Calculated properties

| compound | symmetry | system | observed | functional | remark | calculated bandgap [eV] |
|---|---|---|---|---|---|---|
| ordered In0.5Al0.5S | P63mc, hexagonal | - | - | evGW0 | - | 2.67 |
| SiC (silicon carbide) | Imm2, orthorhombic | - | SiC (4H, P63mc): band gap = 3.26 eV (below 5 K) | HSE06 | - | 1.23 |
| CoBiS3 | C2/m, monoclinic | - | - | r2SCAN+rVV10 | - | 0.48 |
| La2GeAt2 | P-3m1, trigonal | - | - | HSE06 | - | 0.63 |
| Cu2C2N2TeSe | P3m1, trigonal | - | - | r2SCAN50 | - | 4.74 |
| ordered Hg0.5Zn0.5S | Pmn21, orthorhombic | - | - | HSE06 | - | 1.48 |
| K3La2TbSe6 | C2/m, monoclinic | - | - | HSE06 | 4f levels left out | 2.90 |
| TlAg3Br2Cl6 | C2/m | - | - | HSE06 | - | 0.47 |
| InP (indium(III) phosphide) | P42/mnm, tetragonal | (100) face, 7.2 Å thick layer | InP (F-43m): band gap = 1.3 eV (p-type) | LDA | - | 1.16 |
| La2Au6In | Fm-3m | - | - | HSE12 | - | 0.00 |
| CsCrO3(OH) | P21/c, monoclinic | - | - | HSE06 | - | 4.38 |
| Mg3V2O8 (magnesium orthovanadate) | R-3m, rhombohedral | - | Mg3V2O8 (Cmce): optical gap = 3.85 eV (fundamental absorption boundary, optical absorption) | HSE06 | - | 4.98 |
| NaCdSbS3 | C2/c, monoclinic | - | - | r2SCAN | - | 1.92 |
| cesium silver antimony chloride double perovskite | - | - | - | r2SCANh | - | 2.21 |
| Rh2Pd3 | R-3m, rhombohedral | - | - | HSE06 | - | 0.00 |
| LiHoS2 | R-3m, rhombohedral | - | - | HSE06 | 4f levels left out | 2.82 |
| Ca2In2O5 | Pnma, orthorhombic | - | - | HSE06 | - | 2.71 |
| A15 V3Pd | - | uniaxial strain ∥ [111]: +0.5% | unstrained V3Pd (A15, Pm-3n): band gap = 0 eV (a metal, no gap) | HSE06 | - | 0.00 |
| LiHg2Br5 | P1, triclinic | - | - | HSE06 | - | 3.07 |
| ordered BaGa1.5Al2.5 | Ibam, orthorhombic | - | - | r2SCAN | - | 0.00 |
| CsBiHg2S4 | I222, orthorhombic | - | - | HSE06 | - | 2.07 |
| SnGeSeTe | P21/m | +2% uniaxial strain along [010], other dimensions held | - | HSE06 | doubtful: the step to a band edge, which was taken from another method's bands, may not hold here | 0.85 |
| Al4NPAs2 | P-42m | -1% biaxial strain in the (001) plane | - | r2SCAN | - | 0.23 |
| RbTlCa2F6 | Fm-3m, cubic | - | - | HSE06 | - | 6.69 |